r²SCAN with spin–orbit coupling run on Ba2TbNbO6 (I4/m), holes finished: Seebeck coefficient S at T = 600 K and doping concentration 1e+18 cm⁻³ = 844 uV/K, Seebeck coefficient S at T = 600 K and doping concentration 1e+19 cm⁻³ = 645 uV/K, Seebeck coefficient S at T = 600 K and doping concentration 1e+20 cm⁻³ = 447 uV/K, Seebeck coefficient S at T = 600 K and doping concentration 1e+21 cm⁻³ = 249 uV/K
HSE06 with spin–orbit coupling run on δ-Mg(BH4)2, electrons in the conduction band finished: Seebeck coefficient S at T = 600 K and doping concentration 1e+18 cm⁻³ = -521 uV/K, Seebeck coefficient S at T = 600 K and doping concentration 1e+19 cm⁻³ = -325 uV/K, Seebeck coefficient S at T = 600 K and doping concentration 1e+20 cm⁻³ = -146 uV/K